Calculated properties

SnAs₇ (space group R3̄m, rhombohedral) | r2SCAN+rVV10 | conventional cell volume (hexagonal axes, 48 atoms): 1097 Å³ | volume per atom: 22.86 Å³
α-caesium lead triiodide (space group Pm3̄m, cubic) | PET-OMAD-S+D3(BJ) (machine-learned potential) | unit-cell volume: 231.8 Å³ | number of atoms in the cell: 5
ZnCr2Se4 (space group Fd-3m) | MS2 | unit cell volume (56 atoms): 1155 Å³
In₅Cu (space group P4/mmm, tetragonal) | DFT (r2SCAN) | unit cell volume: 139.1 Å³ | number of formula units Z: 1
Au₃Mn (space group P6₃/mmc, hexagonal) | DFT (r2SCAN) (remark: not the ground state) | unit cell volume: 136.2 Å³ | number of formula units Z: 2 | volume per atom: 17.03 Å³
AlAuCu₂ (space group Fm3̄m, cubic) | DFT-PBE | cell volume: 226.2 Å³ | number of formula units Z: 4
BiHgAgS₃ (space group Cc, monoclinic) | DFT (LDA) | volume of the conventional unit cell: 525.7 Å³ | number of atoms in the cell: 24
CaCoAsF (space group P4/nmm) | DFT (r2SCAN) | volume of the conventional unit cell: 123.5 Å³ | number of formula units Z: 2
NiCoIrMo (space group Pmmm, orthorhombic) | DFT-PBEsol | cell volume V: 49.51 Å³ | number of formula units Z: 1 | volume per atom: 12.38 Å³
hexavanadium tridecaoxide (space group Cm, monoclinic) | r2SCAN+U | unit cell volume (Z = 2): 435.5 Å³
SnZn₂SiO₆ (space group R3, rhombohedral) | DFT-PBEsol | volume of the unit cell (hexagonal axes, 30 atoms): 305.6 Å³
CaFCl (space group R-3m) | HSE06+D3(BJ) | cell volume V (hexagonal axes, 18 atoms): 356.1 Å³
SiO2 (space group I41/amd) | DFT (r2SCAN) | unit-cell volume: 102.5 Å³ | number of atoms in the cell: 12
zinc-blende ZnS (space group F4̄3m, cubic) | DFT (r2SCAN) | unit-cell volume: 155.2 Å³ | number of atoms in the cell: 8
cesium hexachlororhenate(IV) (space group Fm3̄m, cubic) | DFT (r2SCAN) | volume of the conventional unit cell (36 atoms): 1111 Å³
MnCo (space group P3m1, trigonal) | CHGNet 0.3.0 (machine-learned potential) | unit cell volume: 42.31 Å³ | number of formula units Z: 2
Sn₂KRbO₃ (space group R3̄m, rhombohedral) | MACE-MPA-0 (machine-learned potential) | volume of the conventional unit cell (hexagonal axes, 21 atoms): 500.0 Å³
AuAg₃C₄N₄S₄ (space group Pm, monoclinic) | PET-OMAD-S+D3(BJ) (machine-learned potential) (remark: doubtful: it relaxed to a cell whose proportions differ from the given one's by over 8%) | conventional cell volume: 279.4 Å³ | number of atoms in the cell: 16
GeSiO₄ (space group P2₁/c, monoclinic) | PBEsol+U | unit cell volume (12 atoms): 104.8 Å³
GaAl5P4Sb2 (space group Cm) | DFT-PBEsol | unit cell volume (24 atoms): 549.9 Å³ | volume per atom: 22.91 Å³
Cu₂Ag₂EuBaGe₄ (space group C222, orthorhombic) | DFT (r2SCAN) | volume of the conventional unit cell: 408.8 Å³ | number of formula units Z: 2 | volume per atom: 20.44 Å³
ZnNaPS₄ (space group I4̄, tetragonal) | r2SCAN+rVV10 | unit cell volume (Z = 2): 327.5 Å³
AlSr₃O (space group Pm3̄m, cubic) | OFR2 | cell volume (Z = 1): 135.6 Å³ | volume per atom: 27.11 Å³
dysprosium(III) iodate (space group P2₁/c, monoclinic) | DFT (r2SCAN) | cell volume: 788.8 Å³ | number of atoms in the cell: 52 | volume per atom: 15.17 Å³